DFT results

Calculations on AsNb4P3 [Pmm2, #25] ((001) biaxial strain, ε_∥ = -4.5%, ε_⊥ = 0) with PET-MAD-S 1.6 (machine-learned potential) yield an E_strained − E_unstrained of 95.08 meV per atom and a half-trace of the in-plane stress tensor (compression negative) of -22.94 GPa.